Q: What does r2SCAN+rVV10 give for hexagonal AlN(101̄0)/rhombohedral Ba₃Nb₂O₈(0001)?
A: The ideal work of separation is 1.92 J/m2, the shortest nearest-neighbour distance across the interface is 1.93 Å and the interface dipole potential is 5.04 eV.